{"formula": "AuZnGa", "sg": "F-43m", "xc": "r²SCAN", "Im ε_inter at ħω = 0.5 eV": 40, "Im ε_inter at ħω = 0.75 eV": 29, "Im ε_inter at ħω = 1 eV": 26, "Im ε_inter at ħω = 1.25 eV": 23, "Im ε_inter at ħω = 1.5 eV": 16, "Im ε_inter at ħω = 2 eV": 7.0}
{"formula": "Al8Rh2Si", "sg": "C2/m", "xc": "r²SCAN", "stiffness matrix element C46 [GPa]": -3.3}